Simulation summary

Within r²SCAN, substitutional In neighboring an O interstitial in germanium-I is found to have a binding energy of the complex (In(Ge)′ + O(i)× ⇌ (In(Ge)–O(i))′, energy cost of separating the pair) of -0.06 eV. Cl substituting for O neighboring Ta substituting for Zr in monoclinic zirconium(IV) oxide was studied in r²SCAN (remark: the host may rearrange around Cl_O(+3)), where its binding energy of the complex (Cl(O)••• + Ta(Zr)• ⇌ (Cl(O)–Ta(Zr))••••, energy cost of separating the pair) equals -0.54 eV. A hafnium–oxygen divacancy in hafnium(IV) oxide (#29) was studied in r²SCAN (remark: the host may rearrange around v_Hf–v_O(+2); a lower state of v_Hf–v_O(+2) may be missing; v_Hf(0) can rearrange into a lower defect; the host may rearrange around v_Hf(0); v_Hf can rearrange into a lower defect), where its binding energy of the complex (V(Hf)× + V(O)•• ⇌ (V(Hf)–V(O))••, energy cost of separating the pair) equals 1.48 eV. Within HSE, Si substituting for Hf neighboring a Hf-site vacancy in hafnium zirconate (#7) (atomically ordered alloy) (remark: Si_Hf–v_Hf(-4) may not be converged; some electrons of Si_Hf(-2) may be the host's own; v_Hf can rearrange into a lower defect) is found to have a binding energy of the complex (Fermi level at the conduction band minimum, energy cost of separating the pair) of 0.03 eV. Within HSE, S on O's site next to interstitial Ga in beta-Ga2O3 (C2/m) (remark: S_O–Ga_i(+3) may not be converged) is found to have a binding energy of the complex (Fermi level in the middle of the gap, energy cost of separating the pair) of 0.36 eV. B substituting for Si neighboring F substituting for O in hafnium(IV) silicate (#141) was studied in PBE0, where its binding energy of the complex (B(Si)× + F(O)• ⇌ (B(Si)–F(O))•, energy cost of separating the pair) equals 0.91 eV and its binding energy of the complex (B(Si)′ + F(O)• ⇌ (B(Si)–F(O))×, energy cost of separating the pair) equals 1.71 eV. Cl substituting for S neighboring O substituting for S in 2H-moly disulfide was studied in HSE, where its binding energy of the complex (Cl(S)• + O(S)× ⇌ (Cl(S)–O(S))•, energy cost of separating the pair) equals 0.09 eV and its binding energy of the complex (Cl(S)× + O(S)× ⇌ (Cl(S)–O(S))×, energy cost of separating the pair) equals 0.17 eV. Ti substituting for Si neighboring a C-site vacancy in 4H-carborundum was studied in HSE, where its binding energy of the complex (Ti(Si)× + V(C)•• ⇌ (Ti(Si)–V(C))••, energy cost of separating the pair) equals 0.75 eV, its binding energy of the complex (Ti(Si)× + V(C)• ⇌ (Ti(Si)–V(C))•, energy cost of separating the pair) equals 1.54 eV, its binding energy of the complex (Ti(Si)× + V(C)× ⇌ (Ti(Si)–V(C))×, energy cost of separating the pair) equals 1.95 eV, its binding energy of the complex (Ti(Si)× + V(C)′ ⇌ (Ti(Si)–V(C))′, energy cost of separating the pair) equals 2.75 eV and its binding energy of the complex (Ti(Si)× + V(C)′′ ⇌ (Ti(Si)–V(C))′′, energy cost of separating the pair) equals 3.08 eV. Within r²SCAN, Be substituting for In neighboring C substituting for P in zincblende indium monophosphide is found to have a binding energy of the complex (Be(In)′ + C(P)′ ⇌ (Be(In)–C(P))′′, energy cost of separating the pair) of -0.59 eV. Within HSE, Ge substituting for Ga neighboring Li substituting for Ga in hexagonal gallium mononitride is found to have a binding energy of the complex (Ge(Ga)• + Li(Ga)× ⇌ (Ge(Ga)–Li(Ga))•, energy cost of separating the pair) of 0.30 eV, a binding energy of the complex (Ge(Ga)• + Li(Ga)′ ⇌ (Ge(Ga)–Li(Ga))×, energy cost of separating the pair) of 0.66 eV and a binding energy of the complex (Ge(Ga)• + Li(Ga)′′ ⇌ (Ge(Ga)–Li(Ga))′, energy cost of separating the pair) of 1.03 eV. Within r²SCAN, N substituting for O neighboring Si substituting for Ga in indium gallium zinc oxide (#10) (atomically ordered alloy) is found to have a binding energy of the complex (N(O)× + Si(Ga)• ⇌ (N(O)–Si(Ga))•, energy cost of separating the pair) of 0.02 eV and a binding energy of the complex (N(O)′ + Si(Ga)• ⇌ (N(O)–Si(Ga))×, energy cost of separating the pair) of 0.64 eV. Ge on Si's site next to interstitial Na in diamond cubic Si (Fd-3m) was studied in HSE, where its binding energy of the complex (Ge(Si)× + Na(i)• ⇌ (Ge(Si)–Na(i))•, energy cost of separating the pair) equals 0.06 eV.